DFT results

Calculations on tetragonal SrCeS₂F (space group P4/nmm) with hybrid DFT (HSE06) yield a calculated energy gap of 1.1 eV.

With hybrid DFT (HSE06), we obtain for the (110) surface of WPd5Cu4 (space group P4/mmm) (5.9 Å film) a calculated energy gap of 0.0 eV.

With hybrid DFT (HSE06), we obtain for hexagonal Ba₄Sm₄Zn₃PtO₁₅ (space group P6₃mc) (remark: 4f levels left out) a calculated energy gap of 4.3 eV.

With DFT (r2SCAN), we obtain for Ti2IrAl3 (space group P63/mmc) a calculated energy gap of 0.0 eV.

Calculations on monoclinic Mg₅S₃Se₂ (space group Cm) (-2.4% biaxial strain in the (001) plane) with DD-PBE0 yield a calculated energy gap of 4.5 eV.

Calculations on hexagonal Sc₆RuTe₂ (space group P6̄2m) (-1.5% uniaxial strain along [1-100]) with PBEsol+DMFT yield a calculated energy gap of 0.0 eV.

With hybrid DFT (HSE06), we obtain for monoclinic Ga₃Al₃Sb₂PAs₃ (space group Cm) (-3% uniaxial strain along [100]) a calculated energy gap of 1.2 eV.

Calculations on triclinic Ca₂MnSbO₆ (space group P1̄) with r2SCAN+U yield a calculated energy gap of 1.1 eV.

With DFT (LDA), we obtain for rhombohedral LaNiCuZn (space group R3m) a calculated energy gap of 0.0 eV.

Calculations on hexagonal YbAuIn (space group P6̄2m) with DFT (r2SCAN) yield a calculated energy gap of 0.0 eV.

With hybrid DFT (HSE06), we obtain for rhombohedral Sc₂(SO₄)₃ (space group R3̄) a calculated energy gap of 6.7 eV.

Calculations on tetragonal CoMnN₂ (space group I4̄2d) with hybrid DFT (HSE06) yield a calculated energy gap of 0.0 eV.

With hybrid DFT (HSE06), we obtain for monoclinic Sr₂AlGeP (space group P2₁/m) a calculated energy gap of 0.3 eV.

With hybrid DFT (HSE06), we obtain for orthorhombic SrCaMgP₂ (space group Cmc2₁) a calculated energy gap of 1.8 eV.

With DFT (LDA), we obtain for rhombohedral Mn₂SbBi (space group R3̄m) a calculated energy gap of 0.0 eV.

Calculations on chalcopyrite BeGeAs₂ with DD-r2SCANH with spin-orbit coupling yield a calculated energy gap of 1.2 eV.

With hybrid DFT (HSE06), we obtain for orthorhombic RuN₂(1 0 0) surface (space group Pnnm) (10.2 Å film) a calculated energy gap of 0.0 eV.

With hybrid DFT (HSE06), we obtain for Ba3Sc2O5I2 (space group I4/mmm) a calculated energy gap of 4.9 eV.

With DFT (r2SCAN), we obtain for monoclinic Zr₂Ti₃Nb₂ (space group C2/m) a calculated energy gap of 0.0 eV.

With hybrid DFT (HSE06), we obtain for trigonal PdTi₃S₆ (space group P3̄1c) a calculated energy gap of 0.0 eV.

Calculations on orthorhombic Sr₂Au₂Al(1 0 0) surface (space group Fdd2) (10.8 Å film) with HSEsol yield a calculated energy gap of 0.0 eV.

Calculations on VNi14Cu (space group P4/mmm) with DFT (r2SCAN) yield a calculated energy gap of 0.0 eV.

Calculations on monoclinic Mg₂SiGeO₆ (space group C2/m) with hybrid DFT (HSE06) yield a calculated energy gap of 5.7 eV.

With hybrid DFT (HSE06), we obtain for Ru2PtNi (space group Cmmm) (+2.4% biaxial strain in the (100) plane) a calculated energy gap of 0.0 eV.